First-principles data

Calculations on Cu2Pd6Mg (space group P42/mnm) with DFT (r2SCAN) yield a unit cell volume of 256.9 Å³, a number of atoms in the cell of 18 and a volume per atom of 14.27 Å³.